Within r2SCAN, Bi3NF6 (space group Pbcm) is found to have a principal EFG component Vzz at the N site of 0.50 ×10²¹ V/m², an EFG asymmetry parameter η at the N site of 0.71, a N quadrupolar coupling constant CQ (absolute value) of 0.245 MHz and a N NQR frequency ν_NQR (highest line) of 0.227 MHz.
Within r2SCAN, Ba2Rh4Sn3Bi (space group P-4m2) is found to have a principal EFG component Vzz at the Ba site of -1.51 ×10²¹ V/m², an EFG asymmetry parameter η at the Ba site of 0.64, a Ba quadrupolar coupling constant CQ (absolute value) of 8.60 MHz, a Ba NQR frequency ν_NQR (highest line) of 4.59 MHz, a principal EFG component Vzz at the Bi site of -37.3 ×10²¹ V/m² and an EFG asymmetry parameter η at the Bi site of 0.00.
Within r2SCAN, NaLi2MnH6 (space group R3) is found to have a principal EFG component Vzz at the Na site of 0.94 ×10²¹ V/m², an EFG asymmetry parameter η at the Na site of 0.29, a Na quadrupolar coupling constant CQ (absolute value) of 2.37 MHz, a Na NQR frequency ν_NQR (highest line) of 1.20 MHz, a principal EFG component Vzz at the Mn site of 11.7 ×10²¹ V/m² and an EFG asymmetry parameter η at the Mn site of 0.26.
Within r2SCAN, Ti2V3Ru (space group P63/mmc) is found to have a principal EFG component Vzz at the Ti site of -1.13 ×10²¹ V/m², an EFG asymmetry parameter η at the Ti site of 0.00, a Ti quadrupolar coupling constant CQ (absolute value) of 6.76 MHz, a Ti NQR frequency ν_NQR (highest line) of 1.45 MHz, a principal EFG component Vzz at the V site of 1.11 ×10²¹ V/m² and an EFG asymmetry parameter η at the V site of 0.69.